Task: estimate the r²SCAN result for AgNaCu₂Se₂ in P3̄m1, trigonal.
Answer: unit cell volume 112.8 Å³ and number of formula units Z 1

Q: What does BLYP give for Sr₂Ti₂Bi₂OF₂ in I4/mmm, tetragonal?
A: The unit cell volume is 392.8 Å³ and the number of formula units Z is 2.

Task: estimate the GGA-PBEsol result for CaZn₂Sb₂ in P3̄m1, trigonal.
Answer: unit cell volume (5 atoms) 124.1 Å³

Task: estimate the r²SCAN result for Ti₂RhN in R3̄m, rhombohedral.
Answer: unit cell volume (hexagonal axes, Z = 3) 147.6 Å³

Q: What does r²SCAN give for ScHfAs₂ in R3̄m, rhombohedral?
A: The unit cell volume (hexagonal axes, Z = 3) is 240.0 Å³.

Q: What does r²SCAN+rVV10 give for Ca2N in R-3m?
A: The unit cell volume (hexagonal axes, 9 atoms) is 213.1 Å³.

Q: What does r²SCAN give for Cd₃Te₂S in Cc, monoclinic?
A: The unit cell volume is 758.4 Å³ and the number of formula units Z is 4.

Q: What does r²SCAN give for AgBa₂WO₆ in C2/m, monoclinic?
A: The unit cell volume is 589.2 Å³ and the number of atoms in the cell is 40.

Task: estimate the HSE result for BaSi₂O₄S in F4̄3m, cubic.
Answer: unit cell volume (32 atoms) 427.5 Å³

Q: What does optB88-vdW give for GaInPAs in I-4m2?
A: The unit cell volume is 818.7 Å³ and the number of formula units Z is 8.

Q: What does r²SCAN+rVV10 give for LaTe₂O₅Br in I4/mmm, tetragonal?
A: The unit cell volume (Z = 4) is 550.1 Å³.

Task: estimate the SevenNet-l3i5 (machine-learned potential) result for ordered PbS₀.₂Te₀.₈ in Immm, orthorhombic.
Answer: unit cell volume 673.2 Å³ and number of atoms in the cell 20

Task: estimate the HSEsol result for Ge₃₈Sb₇NI₈ in R3, rhombohedral.
Answer: unit cell volume (hexagonal axes, 162 atoms) 3697 Å³

Q: What does r²SCAN+rVV10 give for MgTiTe in I4/mmm, tetragonal?
A: The unit cell volume is 274.2 Å³ and the number of formula units Z is 4.

Q: What does r²SCAN+rVV10 give for C18H14O in P-1?
A: The unit cell volume is 613.8 Å³ and the number of formula units Z is 2.

Q: What does r²SCAN give for Zr₄Nb₄SnGe₃ in Amm2, orthorhombic?
A: The unit cell volume (24 atoms) is 463.4 Å³.

Q: What does r²SCAN give for Ti₆C₃O₂ in C2/m, monoclinic?
A: The unit cell volume is 237.2 Å³ and the number of atoms in the cell is 22.

Task: estimate the GGA-PBEsol result for Sc₃Rh₄Zn in R3̄m, rhombohedral.
Answer: unit cell volume (hexagonal axes) 367.2 Å³ and number of atoms in the cell 24

Q: What does r²SCAN give for Li2BeGeS4 in I-4?
A: The unit cell volume (Z = 2) is 294.7 Å³.

Task: estimate the r²SCAN+rVV10 result for PmCl3 in P63/mmc.
Answer: unit cell volume (Z = 2) 259.0 Å³ and volume per atom 32.37 Å³

Q: What does r²SCAN give for YGe₃ in P6̄2m, hexagonal?
A: The unit cell volume (24 atoms) is 560.6 Å³ and the volume per atom is 23.36 Å³.

Task: estimate the GGA-PBEsol result for ZrSi₂O₆ in C222, orthorhombic.
Answer: unit cell volume 308.7 Å³, number of atoms in the cell 18 and volume per atom 17.15 Å³

Q: What does HSE give for GaPO4 in I-4?
A: The unit cell volume is 185.4 Å³, the number of formula units Z is 2 and the volume per atom is 15.45 Å³.

Q: What does r²SCAN give for CaRu₃Ge₂ in P6/mmm, hexagonal?
A: The unit cell volume is 102.7 Å³ and the number of formula units Z is 1.

Task: estimate the GGA-PBE result for Mn₂Fe₃Pt₄Ni₃ in Amm2, orthorhombic.
Answer: unit cell volume 320.7 Å³, number of formula units Z 2 and volume per atom 13.36 Å³

Task: estimate the r²SCAN result for tolovkite (IrSbS).
Answer: unit cell volume 224.0 Å³ and number of atoms in the cell 12

Q: What does MS-B86bl give for CdCu2ZnO4 in P-42m?
A: The unit cell volume is 96.18 Å³ and the number of atoms in the cell is 8.

Q: What does r²SCAN give for ε-Bi₂O₃ in Pccn, orthorhombic?
A: The unit cell volume (Z = 4) is 363.6 Å³.

Task: estimate the PET-OMat-S (machine-learned potential) result for ordered MnSe₀.₅Te₀.₅ in Cm, monoclinic (remark: doubtful).
Answer: unit cell volume (8 atoms) 231.3 Å³ and volume per atom 28.91 Å³

Q: What does r²SCAN give for Zr2Ir3Ni3 in Pmmm?
A: The unit cell volume (Z = 1) is 114.7 Å³.

Task: estimate the SevenNet-l3i5 (machine-learned potential) result for 2H-AuAlO2 in P63/mmc.
Answer: unit cell volume 92.24 Å³, number of formula units Z 2 and volume per atom 11.53 Å³

Task: estimate the PET-OMat-S+D3(BJ) (machine-learned potential) result for LaOI in P4/nmm, tetragonal.
Answer: unit cell volume (Z = 2) 153.9 Å³